DFT results

Within r²SCAN, AlTa4C3 MAX phase (evaluated at temperature T = 600 K) is found to have a median group velocity vg of the heat carriers in the most thermally resistive direction of 1.4 km/s and a median relaxation time τ of the heat carriers in the most thermally resistive direction of 25 ps.
2H-MoSe2 (evaluated at temperature T = 600 K) was studied in r2SCAN+rVV10, where its median phonon group velocity (heat-carrying modes, κ_max direction) equals 2.5 km/s and its median lifetime of the phonons responsible for heat conduction along the easiest heat-flow direction equals 14 ps.
triclinic NbSe2Cl2 (P-1, #2) (evaluated at temperature T = 600 K) was studied in r2SCAN+rVV10, where its median group velocity vg of the heat carriers in the most thermally resistive direction equals 1.3 km/s and its median relaxation time τ of the heat carriers in the most thermally resistive direction equals 22 ps.
BaPtTeO6 (P312) (at 300 K) was studied in r²SCAN, where its median group velocity vg of the heat carriers in the most thermally resistive direction equals 1.6 km/s and its median relaxation time τ of the heat carriers in the most thermally resistive direction equals 19 ps.
monoclinic TiCr2Na2S6 (C2/m, #12) (evaluated at temperature T = 600 K) was studied in r²SCAN, where its median phonon group velocity (heat-carrying modes, κ_max direction) equals 2.7 km/s and its median lifetime of the phonons responsible for heat conduction along the easiest heat-flow direction equals 2.3 ps.
Within r²SCAN, orthorhombic PtGe2 (Pnnm, #58) (evaluated at temperature T = 600 K) is found to have a median phonon group velocity (heat-carrying modes, κ_max direction) of 2.0 km/s and a median lifetime of the phonons responsible for heat conduction along the easiest heat-flow direction of 13 ps.
orthorhombic AgYBaS3 (Cmcm, #63) (evaluated at temperature T = 600 K) was studied in r²SCAN, where its median group velocity vg of the heat carriers in the most thermally resistive direction equals 1.7 km/s and its median relaxation time τ of the heat carriers in the most thermally resistive direction equals 8.3 ps.
Within r²SCAN, orthorhombic RhF4 (Fdd2, #43) (evaluated at temperature T = 600 K) is found to have a median group velocity vg of the heat carriers in the most thermally resistive direction of 1.5 km/s and a median relaxation time τ of the heat carriers in the most thermally resistive direction of 8.8 ps.